Computed values

* Ag2Au3Ba3 (P-62m): r2SCAN+rVV10 magnetic moment 0.00 μ_B/atom
* CdGeRh2 (P4/mmm): DFT (r2SCAN) magnetic moment 0.00 μ_B/atom
* defect chalcopyrite zinc indium telluride: r2SCAN+rVV10 magnetic moment 0.00 μ_B/atom
* AlH6KMn (P-6m2): DFT (r2SCAN) magnetic moment 0.00 μ_B/atom
* MnBiO4 (I41/amd), spins parallel: hybrid DFT (HSE06) magnetic moment 0.33 μ_B/atom
* Sc3IrC4 (Immm): DFT (r2SCAN) magnetic moment 0.00 μ_B/atom
* AgNNi3 (Pm-3m), -3% biaxial strain in the (001) plane: hybrid DFT (HSE06) magnetic moment 0.33 μ_B/atom
* C3Co3Sc2V4 (C2/c): DFT (r2SCAN) magnetic moment 0.00 μ_B/atom
* MoNi3As3 (Pnma): r2SCAN+rVV10 magnetic moment 0.00 μ_B/atom
* neptunium dihydride (Fm-3m): DFT (r2SCAN) magnetic moment 0.00 μ_B/atom
* A15 AuTi3: DFT (r2SCAN) magnetic moment 0.00 μ_B/atom
* AgCl9K3Mn2 (P-3m1): r2SCAN+U+rVV10 magnetic moment 0.60 μ_B/atom